Simulation summary

| compound | symmetry | method | m_h* in the heaviest direction [m0] | density of states effective mass of holes [m0] | effective density of states at the valence band edge at 300 K [per cm³] |
|---|---|---|---|---|---|
| Cu2ZnGeTe3S | Cm | HSE06 with spin–orbit coupling | 1.5 | 0.38 | 6e+18 |
| Bi4Te3Se3 | R3m | HSE06 with spin–orbit coupling | 1.0 | 0.99 | 2.5e+19 |
| lautite (CuAsS) | Pnma | HSE06 with spin–orbit coupling | 1.1 | 0.48 | 8.3e+18 |
| TiSnS4 | C2/m | HSE06 with spin–orbit coupling | 3.3 | 1.6 | 5.3e+19 |